{"compound": "Sn₂TeSe", "space_group": "Pmc2₁, #26", "method": "HSE06", "theoretical least direct gap [eV]": 1.10, "theoretical band gap with spin-orbit coupling [eV]": 0.73, "theoretical least direct gap with spin-orbit coupling [eV]": 0.97}
{"compound": "AuAs", "space_group": "P4₂/mmc, #131", "method": "r2SCAN", "permittivity at 633 nm (ε1)": 4.9, "permittivity at 633 nm (ε2)": 17}
{"compound": "Nb6Mo2Ga", "space_group": "P-3m1", "method": "r2SCAN", "unscreened plasma energy of free electrons [eV]": 3.59, "least unscreened plasma energy over polarisations [eV]": 3.50, "lowest plasmon [eV]": 21.31, "plasmonic quality −ε1/ε2 at 633 nm": 0.23, "sunlight absorbed by an opaque piece [%]": 34, "daylight through a 10 nm film [%]": 17}
{"compound": "SrPd₃O₄", "space_group": "Pm3̄n, #223", "method": "r2SCAN", "plasmonic quality −ε1/ε2 at 633 nm": 0.01, "sunlight absorbed by an opaque piece [%]": 60, "daylight through a 10 nm film [%]": 48, "mean interband ε2 from 800 to 2500 nm": 12}
{"compound": "Fe₂Ge₃", "space_group": "Pcca, #54", "method": "r2SCAN", "elastic constant (C44) [GPa]": 52.4, "elastic constant (C55) [GPa]": 75.6, "elastic constant (C66) [GPa]": 109}
{"compound": "inverse Heusler Fe2CoSi", "space_group": "F-43m", "method": "PBEsol", "volume [Å³/atom]": 10.6}
{"compound": "Mg2Pd5P", "space_group": "Pbam", "method": "r2SCAN", "interband ε2 (0.5 eV)": 45, "interband ε2 (0.75 eV)": 47, "interband ε2 (1 eV)": 40, "interband ε2 (1.25 eV)": 28, "interband ε2 (1.5 eV)": 27, "interband ε2 (2 eV)": 21}
{"compound": "Ca₃MgAl", "space_group": "Cmcm, #63", "method": "r2SCAN", "permittivity at 633 nm (ε1)": -8.4, "permittivity at 633 nm (ε2)": 9.8}
{"compound": "Al5O6(BO3)", "space_group": "Cmc21", "method": "r2SCAN", "electron density of states mass [m_e]": 0.50, "effective density of conduction states at 300 K [per cm³]": 8.8e+18, "distance to the next conduction band [eV]": 1.84, "hole mass [m_e]": 11, "hole density of states mass [m_e]": 12, "effective density of valence states at 300 K [per cm³]": 1e+21}
{"compound": "PdCr3Te8", "space_group": "R-3m", "method": "r²SCAN+rVV10", "sizes of spin moments (with spin-orbit coupling, Cr) [μB]": 2.95, "sizes of spin moments (with spin-orbit coupling, Te) [μB]": 0.13, "net spin moment (with spin-orbit coupling) [μB per formula unit]": 7.88}
{"compound": "URh₆Pb", "space_group": "P4/mmm, #123", "method": "r2SCAN", "nearest neighbours (Rh–Rh) [Å]": 2.76, "nearest neighbours (U–Rh) [Å]": 2.76, "nearest neighbours (Rh–Pb) [Å]": 2.83}
{"compound": "Ti2WGe6", "space_group": "C222", "method": "r2SCAN", "volume [Å³/atom]": 15.4}
{"compound": "Zn₂CdHgS₃Se", "space_group": "Pm, #6", "method": "HSE06", "remark": "without LO-TO splitting", "highest zone-center phonon [cm-1]": 309}
{"compound": "BaPdSi3", "space_group": "I4mm", "system": "(100) surface, 6.6 Å film", "method": "MS-PBEl", "remark": "doubtful: it includes the strain energy of another functional's geometry", "surface energy [J/m2]": 0.75}
{"compound": "Ca₂AlGeP", "space_group": "P2₁/m, #11", "system": "at a temperature of 300 K", "method": "r2SCAN", "frequency below which heat is carried (50%) [cm-1]": 49, "frequency below which heat is carried (90%) [cm-1]": 159}
{"compound": "MoWO4Cl4", "space_group": "Pm", "method": "LDA", "remark": "doubtful", "hole mass (harmonic mean over directions) [m_e]": 1.476}
{"compound": "In₃CrO₆", "space_group": "Ia3̄, #206", "method": "r²SCAN+U+rVV10", "largest atomic moment [μB]": 2.50, "magnetisation [T]": 0.00, "lead of parallel spins over the best other order [meV per magnetic atom]": -3}
{"compound": "Hf5Ti2C7", "space_group": "P-1", "system": "P substituting for C (site 2 of 4), 1 in 14", "method": "MS-PBEl", "density of states within about 0.4 eV of the Fermi level [states/eV per atom]": 0.154}
{"compound": "YRhSe", "space_group": "F-43m", "method": "SevenNet-0 (machine-learned potential)", "volume [Å³/atom]": 21.5}
{"compound": "Na₂InBi", "space_group": "Cmcm, #63", "method": "r2SCAN", "volume [Å³/atom]": 29.3}
{"compound": "Y2Ni4CuSb3", "space_group": "P-4m2", "method": "r2SCAN", "resistivity times mean free path along worst axis [×10⁻¹⁶ Ω m²]": 34.0}
{"compound": "P4mm PbTiO3(210) on Pm-3m BaSnO3(110), fit 2", "method": "r²SCAN+rVV10", "work of separation [J/m²]": 1.95, "shortest distance across [Å]": 1.83, "interface dipole [eV]": -0.230}
{"compound": "CaAl₂Se₄", "space_group": "P4/nbm, #125", "method": "r²SCAN+rVV10", "nearest neighbours (Al–Se) [Å]": 2.39, "nearest neighbours (Ca–Se) [Å]": 3.17}
{"compound": "Y₂InS", "space_group": "R3̄m, #166", "method": "HSE06", "formation energy [eV/atom]": -1.40}
{"compound": "LiAg₃F₄", "space_group": "Pmn2₁, #31", "method": "r²SCAN shifted to the HSE06 gap", "refractive index at long wavelengths": 1.75, "electronic permittivity": 3.05, "refractive index at 589 nm": 1.81, "birefringence at long wavelengths": 0.066, "birefringence at 589 nm": 0.087, "onset of direct absorption at 1 per μm [eV]": 2.66}
{"compound": "TiCrNiAl", "space_group": "F4̄3m, #216", "method": "LDA", "density of states within about 0.2 eV of the Fermi level [states/eV per atom]": 1.755, "mean Fermi velocity [10⁵ m/s]": 1.626, "spin polarisation near the Fermi level [%]": -52.85, "largest spin moment on one atom [μB]": 2.513}
{"compound": "La₃CuZn₂", "space_group": "P4/mmm, #123", "method": "r2SCAN", "interband ε2 (3 eV)": 7.7, "interband ε2 (5 eV)": 7.3}
{"compound": "Ba₂AlSiP", "space_group": "P2₁/m, #11", "method": "r²SCAN+rVV10", "bulk over shear modulus": 1.97, "longitudinal sound speed [km/s]": 3.86, "transverse sound speed [km/s]": 2.12, "mean sound speed [km/s]": 2.37, "Debye temperature [K]": 222, "minimum lattice thermal conductivity [W/(m K)]": 0.45}
{"compound": "KH (100) on a CuInSe₂ (110) substrate", "method": "r²SCAN+rVV10", "work of separation [J/m²]": 0.612, "shortest distance across [Å]": 1.80, "interface dipole [eV]": -2.66}
{"compound": "La8Rh3Pt2", "space_group": "C2/m", "method": "r2SCAN", "mean Bader basin volume (La) [Å³]": 29.3, "mean Bader basin volume (Rh) [Å³]": 31.6, "mean Bader basin volume (Pt) [Å³]": 42.6}
{"compound": "La₁₂Si₆Bi", "space_group": "Im3̄, #204", "method": "r2SCAN", "Curie Weiss temperature [K]": 58}
{"compound": "amorphous As33Se53S14", "method": "r²SCAN+rVV10", "remark": "a learned potential made the glass", "harmonic heat capacity (500 K) [J/(g K)]": 0.343, "harmonic heat capacity (600 K) [J/(g K)]": 0.345}